Computed values

compound  space group  system  method  remark  result
glassy C₇₈H₂₂ (1.854 g/cc)  -  -  r2SCAN+rVV10  a learned potential made the glass  specific heat capacity in the harmonic approximation at 100 K 0.184 kJ/(kg K); specific heat capacity in the harmonic approximation at 150 K 0.343 kJ/(kg K); specific heat capacity in the harmonic approximation at 200 K 0.518 kJ/(kg K); specific heat capacity in the harmonic approximation at 250 K 0.697 kJ/(kg K); specific heat capacity in the harmonic approximation at 300 K 0.873 kJ/(kg K); specific heat capacity in the harmonic approximation at 400 K 1.19 kJ/(kg K)
BaAl(BO3)F2  P-62c  Al vacancy  r2SCAN with HSE06 band edges  -  trap level Et − Ev (−2/−1) 2.59 eV; trap depth Ec − Et (−2/−1) 5.71 eV; trap level Et − Ev (−3/−2) 3.43 eV; trap depth Ec − Et (−3/−2) 4.87 eV